Q: What does GGA-PBEsol give for TaNbMoMn (110) in P4mm (8.8 Å slab)?
A: The surface energy σ is 2.9 J m⁻².

Q: What does r²SCAN give for MgAg4In in C2/m?
A: The C44 is 43.8 GPa, the C55 is 4.6 GPa, the C66 is 44.3 GPa, the C15 is 11.4 GPa, the C25 is -8.7 GPa and the C35 is -4.2 GPa.

Task: estimate the r²SCAN result for Mn8N in Fm-3m.
Answer: volume per atom 14 Å^3/atom

Q: What does r²SCAN+U give for NaMoSiO5 in C2/c?
A: The average Bader volume of Na is 8.5 Å³, the average Bader volume of Mo is 9.2 Å³, the average Bader volume of Si is 2.8 Å³ and the average Bader volume of O is 15.0 Å³.

Q: What does r²SCAN+rVV10 give for BiIn3S4 in Cc (remark: without LO-TO splitting)?
A: The highest-frequency Γ mode without LO–TO splitting is 305 cm^-1.

Q: What does r²SCAN give for LuYO2(O2) in Cm?
A: The per-axis rms displacement of Lu atoms from equilibrium at 0 K is 0.029 Å, the per-axis rms displacement of Y atoms from equilibrium at 0 K is 0.033 Å and the per-axis rms displacement of O atoms from equilibrium at 0 K is 0.054 Å.

Task: estimate the r²SCAN shifted to the HSE06 gap result for Ca2Ti6O11N2 in Cm.
Answer: direct-transition absorption onset at α = 1 × 10⁴ cm⁻¹ 3.95 eV, calculated offset of the absorption onset above the band gap 0.57 eV, direct-transition absorption onset at α = 10 × 10⁴ cm⁻¹ 4.21 eV, α at 589 nm (direct transitions only) 0.00 per μm and ideal PCE at 0.5 μm absorber thickness (direct transitions only) 0.2 %

Q: What does r²SCAN give for Y3MgPd4 in P4/mmm?
A: The nearest-neighbour Mg–Pd distance is 2.95 Å and the nearest-neighbour Y–Pd distance is 2.95 Å.